DFT results

double perovskite Ba2YSbO6 (Fm-3m) was studied in DFT-r2SCAN, where its nearest neighbours (Sb–O) equals 1.99 Å, its nearest neighbours (Y–O) equals 2.23 Å and its nearest neighbours (Ba–O) equals 2.98 Å.